Computed values

With PBEsol, we obtain for γ-CuI (space group F-43m, no. 216) a conventional cell volume of 209.5 Å³ and a number of formula units Z of 4.
Calculations on Cs2SrCdCl6 (space group Fm-3m) with r2SCAN+D3(BJ) yield a volume of the conventional unit cell (Z = 4) of 1277 Å³.
With MACE-MPA-0 (machine-learned potential), we obtain for CaSrNb2O6 (space group P4/mmm) a volume of the unit cell of 133.7 Å³, a number of atoms in the cell of 10 and a volume per atom of 13.37 Å³.
With LDA, we obtain for Ir3Si2 (space group P-3m1, no. 164) a cell volume of 68.95 Å³ and a number of atoms in the cell of 5.